Computed values

crystal & symmetry & theory & calculated spin-resolved band gap (one channel) [eV] \\
\hline
CsCr$_2$SnO$_8$ & C2/m, #12 & HSE06 & 4.42 \\
Na3Mn2CrSe6 & C2/m & HSE06 & 2.79 \\